compound	space group	case	theory	result	experimental value
Ca2CdSb2	Pnma	-	r2SCAN+rVV10	Cv (T = 50 K) 55.5 J/(mol K); Cv (T = 100 K) 95.5 J/(mol K); Cv (T = 200 K) 116.0 J/(mol K); Cv (T = 298 K) 120.5 J/(mol K); Cv (T = 600 K) 123.5 J/(mol K); Cv (T = 1000 K) 124.5 J/(mol K)	-
cubic tin telluride (SnTe)	-	-	PET-OMAD-S (machine-learned potential)	direction-averaged CLTE at room temperature 16.89 ppm/K; average Grüneisen parameter at room temperature 1.669; heat capacity at constant pressure (300 K) 50.46 J/(mol K); 298.15 K entropy 100.36 J/(mol K)	linear thermal expansion coefficient 20.8 10⁻⁶/K (300 K), heat capacity 12.422 cal/(mol K) (298 K), standard entropy 98.7 J/(mol K) (298 K)
Sr2AuZn4Sn3	P-4m2	-	DFT-r2SCAN	ΔE_hull 25 meV/atom; cohesive energy per atom 2.71 eV/atom; total density of states (TDOS) at E_F 0.27 per eV per atom; Sommerfeld parameter γ from the bare DOS at E_F 6.3 mJ/(mol K²); volumetric mass density 7.12 g cm⁻³; formation energy per atom including spin-orbit coupling -0.441 eV/atom	-
Ca3AgSn	Cmcm	-	DFT-r2SCAN	ΔE_hull 113 meV/atom; cohesive energy per atom 2.95 eV/atom; total density of states (TDOS) at E_F 0.39 per eV per atom; Sommerfeld parameter γ from the bare DOS at E_F 4.55 mJ/(mol K²); volumetric mass density 3.84 g cm⁻³; formation energy per atom including spin-orbit coupling -0.470 eV/atom	-
ZrW2MoN2 (110) surface	P4mm	thickness t = 4.3 Å	PBEsol+DMFT	electronic heat capacity coefficient 13.284 mJ/(mol K²)	-
AgCu2MnS4	I-42m	-	DFT-r2SCAN	Cv (T = 50 K) 62.4 J/(mol K); Cv (T = 100 K) 115.2 J/(mol K); Cv (T = 200 K) 167.2 J/(mol K); Cv (T = 298 K) 183.2 J/(mol K); Cv (T = 600 K) 195.2 J/(mol K); Cv (T = 1000 K) 197.6 J/(mol K)	-
CdAlPSe	R3m	-	PET-OMAD-S (machine-learned potential)	298.15 K entropy 126.12 J/(mol K)	-
Li5Pt2Si	P-4m2	-	DFT-r2SCAN	ΔE_hull 5 meV/atom; cohesive energy per atom 3.59 eV/atom; total density of states (TDOS) at E_F 0.27 per eV per atom; Sommerfeld parameter γ from the bare DOS at E_F 5.04 mJ/(mol K²); volumetric mass density 7.06 g cm⁻³; formation energy per atom including spin-orbit coupling -0.583 eV/atom	-